{"formula": "TaZn3", "sg": "Pm-3m, cubic", "xc": "r2SCAN meta-GGA", "cell volume (4 atoms) [Å³]": 58.70}
{"formula": "Cs2NaVI6", "sg": "P-3m1", "xc": "MACE-MPA-0 (machine-learned potential)", "cell volume [Å³]": 452.1, "number of formula units Z": 1}
{"formula": "In3AlP3As", "sg": "P3m1", "xc": "GFN1-xTB (tight binding)", "cell volume [Å³]": 202.7, "number of formula units Z": 1, "volume per atom [Å³]": 25.34}
{"formula": "Cs6RbSiAs7S15", "sg": "P1, triclinic", "xc": "r2SCAN meta-GGA", "cell volume [Å³]": 996.3, "number of formula units Z": 1}
{"formula": "Ag2AlBS4", "sg": "I-4, tetragonal", "xc": "HSE06 hybrid DFT", "cell volume [Å³]": 299.4, "number of formula units Z": 2, "volume per atom [Å³]": 18.71}
{"formula": "Sr2MgTeO6", "sg": "C2/m, monoclinic", "xc": "SevenNet-0+D3(BJ) (machine-learned potential)", "cell volume (Z = 2) [Å³]": 251.6}
{"formula": "mixed-valence perovskite CsAuCl3", "xc": "revPBE+D3(BJ)", "cell volume (Z = 4) [Å³]": 621.4}
{"formula": "Mo2O2BrCl7", "sg": "P1", "xc": "r2SCAN+rVV10", "cell volume [Å³]": 280.8, "number of atoms in the cell": 12, "volume per atom [Å³]": 23.40}
{"formula": "Zr3Ir2Cu", "sg": "P4/mmm, tetragonal", "xc": "r2SCAN meta-GGA", "cell volume [Å³]": 106.0, "number of atoms in the cell": 6}
{"formula": "CsSH", "sg": "I4/m", "xc": "r2SCAN meta-GGA", "cell volume (24 atoms) [Å³]": 630.5, "volume per atom [Å³]": 26.27}
{"formula": "Mg3HgZn4Se8", "sg": "P3m1, trigonal", "xc": "DFT (PBEsol)", "cell volume [Å³]": 392.7, "number of formula units Z": 1}
{"formula": "MgZnO2", "sg": "Cm", "xc": "PET-OMat-S (machine-learned potential)", "cell volume [Å³]": 295.4, "number of formula units Z": 6}
{"formula": "RuCo2Ag", "sg": "P3m1, trigonal", "xc": "DFT (PBEsol)", "cell volume [Å³]": 51.29, "number of formula units Z": 1}
{"formula": "Sb2IrAlO6", "sg": "Pmm2", "xc": "rev-vdW-DF2", "cell volume (Z = 1) [Å³]": 120.7}
{"formula": "Y8SiBi5", "sg": "I-4", "xc": "r2SCAN+rVV10", "cell volume (28 atoms) [Å³]": 795.2}
{"formula": "K4ICl3", "sg": "Pm-3m, cubic", "xc": "LAK", "cell volume [Å³]": 274.6, "number of formula units Z": 1}
{"formula": "Cs3Te22", "sg": "I4/m, tetragonal", "xc": "r2SCAN meta-GGA", "cell volume (50 atoms) [Å³]": 1958}
{"formula": "YHf2Ir2", "sg": "Fmmm, orthorhombic", "xc": "r2SCAN meta-GGA", "cell volume (20 atoms) [Å³]": 433.0}
{"formula": "Ca3MgAg", "sg": "P21/m, monoclinic", "xc": "r2SCAN meta-GGA", "cell volume (10 atoms) [Å³]": 325.9}
{"formula": "Nb2AsP", "sg": "Imm2, orthorhombic", "xc": "PET-OMat-S (machine-learned potential)", "cell volume (8 atoms) [Å³]": 136.2}
{"formula": "Mg4RhCu", "sg": "I422, tetragonal", "xc": "HSE06 hybrid DFT", "cell volume [Å³]": 218.0, "number of formula units Z": 2, "volume per atom [Å³]": 18.17}
{"formula": "W2Al2S3O5", "sg": "P1, triclinic", "xc": "DFT (PBEsol)", "cell volume [Å³]": 156.7, "number of atoms in the cell": 12}
{"formula": "SnSi7C8", "sg": "P3m1, trigonal", "xc": "PET-OMAD-S (machine-learned potential)", "cell volume [Å³]": 176.1, "number of atoms in the cell": 16}
{"formula": "CoAs", "sg": "P63/mmc", "xc": "r2SCAN meta-GGA", "cell volume [Å³]": 54.16, "number of atoms in the cell": 4}
{"formula": "Tl6OSe2", "sg": "P-3m1, trigonal", "xc": "HSE06 hybrid DFT", "cell volume (9 atoms) [Å³]": 260.8}
{"formula": "CsYZnSe3", "sg": "Cmcm, orthorhombic", "xc": "r2SCANh", "cell volume (Z = 4) [Å³]": 732.2, "volume per atom [Å³]": 30.51}
{"formula": "GaTi2SiN5", "sg": "P2/c", "xc": "r2SCAN meta-GGA", "cell volume (72 atoms) [Å³]": 744.5}
{"formula": "alpha-cobalt", "sg": "P63/mmc, hexagonal", "xc": "EAM (force field)", "cell volume [Å³]": 22.28, "number of atoms in the cell": 2, "volume per atom [Å³]": 11.14}
{"formula": "cubic magnesium germanide", "xc": "PET-OMAD-S (machine-learned potential)", "cell volume (12 atoms) [Å³]": 257.1, "volume per atom [Å³]": 21.43}
{"formula": "fcc gold", "xc": "HSE06 hybrid DFT", "cell volume [Å³]": 70.26, "number of atoms in the cell": 4}
{"formula": "MgPt6In", "sg": "P4/mmm, tetragonal", "xc": "r2SCAN meta-GGA", "cell volume (8 atoms) [Å³]": 125.3}
{"formula": "ferroelectric orthorhombic hafnium oxide", "xc": "AM05", "cell volume [Å³]": 131.7, "number of formula units Z": 4}